Computed values

formula & space group & theory & energy spacing of the two uppermost valence bands [eV] \\
\hline
K4HI2Cl & P2/m & r²SCAN+rVV10 & 0.42 \\
orthorhombic RbPbClF$_2$ & Cmcm, No. 63 & r2SCAN meta-GGA & 0.00 \\